Formula, Symmetry, Theory, Remark, Result
Zr2N2Se, #194, r2SCAN+rVV10, -, total magnetic moment 0.00 μB per formula unit
hafnium ruthenium boride HfRuB2, #62, r2SCAN, -, total magnetic moment per formula unit 0.00 μB
Cu2TeSe, #4, r2SCAN+rVV10, -, net moment per formula unit 0.00 μB
hafnium tantalum selenide Hf2Ta3Se2, #139, vdW-DF3-opt2, -, total spin moment 0.00 μB per formula unit
silver copper magnesium fluoride AgCuMgF6, #15, r2SCAN+U, -, total spin moment per formula unit 0.00 μB
MnCr2O4, Fd-3m, PBE, -, total spin moment 0.00 μB/formula unit
intermetallic Sc3Ir2, #139, r2SCAN+rVV10, -, total spin moment 0.00 μB per formula unit
titanium tantalum oxide TiTaO4, #14, r2SCAN+D3(BJ)-ATM, other calculations of this phase find no net moment, net magnetic moment 0.99 μB/formula unit
lithium cobalt manganese oxide Li2CoMnO4, #119, PBEsol, another spin order may be lower, total magnetic moment per formula unit 4.04 μB
copper zinc indium selenide CuZn2InSe4, #121, r2SCAN, -, total magnetic moment 0.00 μB per formula unit
barium gold carbide BaAuC8, #12, r2SCAN+rVV10, -, magnetic moment per formula unit 0.00 μB
gadolinium aluminum carbide Gd3AlC, #221, r2SCAN, -, total magnetic moment 0.00 μB/formula unit
Mn6CoAl, P4/mmm, PBEsol, doubtful; another spin order may be lower, magnetic moment 6.38 μB/formula unit
FeOF, #31, r2SCAN+rVV10, -, net moment 0.00 μB/formula unit
europium selenide EuSe2, #140, rev-vdW-DF2, in its own antiferromagnetic order, magnetic moment 0.00 μB/formula unit
intermetallic Ta7Co, #139, LDA, -, total spin moment 0.30 μB per formula unit
intermetallic Ti4CoHg3, #123, LDA, -, net moment 0.00 μB per formula unit
Sn2SbVO6, Pmm2, PBEsol, another spin order may be lower, total spin moment 0.73 μB per formula unit
barium scandium titanium oxide Ba5ScTi4O15, #8, r2SCAN, -, net magnetic moment per formula unit 0.98 μB
intermetallic Fe2PtNi, #10, SCAN, another spin order may be lower, total spin moment per formula unit 6.91 μB
intermetallic SmNi3Zn2, #191, PBE, 4f moments left out, magnetic moment 0.00 μB per formula unit
intermetallic IrCo2Ni, #187, r2SCAN, another spin order may be lower, net moment 5.16 μB/formula unit
titanium platinum boride Ti7Pt2B10, #65, PBE, -, total spin moment 0.00 μB/formula unit
Na2LiCu3Se3, Imm2, HSE06, -, total magnetic moment per formula unit 0.00 μB